First-principles data

We ran GGA-PBEsol on RbLi2CuO2 (space group I4mm) and found that its unit-cell volume (12 atoms) is 163.7 Å³ and its volume per atom is 13.64 Å³.

When Cu2SiSe2S (space group Cmc21) is calculated with HSE, the unit-cell volume is 475.6 Å³ and the number of atoms in the cell is 24.

When Sc4As3S (space group Cmmm) is calculated with GGA-PBEsol, the conventional cell volume is 306.1 Å³ and the number of formula units Z is 2.

When WSb (space group P6_3/mmc) is calculated with revTPSS, the unit-cell volume is 84.41 Å³, the number of atoms in the cell is 4 and the volume per atom is 21.10 Å³.

When Cd2SSe (space group C2) is calculated with Stillinger-Weber (force field), the volume of the unit cell is 839.2 Å³ and the number of atoms in the cell is 32.

When Nb4CN3 (space group P-3m1) is calculated with MACE-MPA-0 (machine-learned potential), the unit cell volume is 88.09 Å³ and the number of atoms in the cell is 8.

We ran r²SCAN on Mo3Fe3C (space group Fd-3m) and found that its cell volume V is 1400 Å³, its number of atoms in the cell is 112 and its volume per atom is 12.50 Å³.

We ran rev-vdW-DF2 on Ta2WS2Se4 (space group P3m1) and found that its cell volume is 191.3 Å³ and its number of formula units Z is 1.